## Sr4MgAg in #123
r2SCAN results
cell volume: 242.6 Å³
number of formula units Z: 1

## β-Se2Br2
r²SCAN+D4 results
cell volume: 521.6 Å³
number of atoms in the cell: 16